First-principles data

Crystal  Symmetry  Theory  Site moments (Nb) [μB]  Site moments (Cr) [μB]  Site moments (P) [μB]
NbCrP  Pnma  DFT (r2SCAN)  -0.08  1.78  -0.03